Simulation summary

[r2SCAN+rVV10] Au1 Po3 Rb1 Sn1 (P4cc): ρ = 7.60 g/cm³, energy relative to competing phases = 42 meV/atom, E_coh = 2.92 eV/atom
[r²SCAN] PuNi3-type ThFe3 (R-3m): ρ = 10.13 g/cm³, energy relative to competing phases = 54 meV/atom, E_coh = 4.93 eV/atom, N(EF) = 0.91 per eV per atom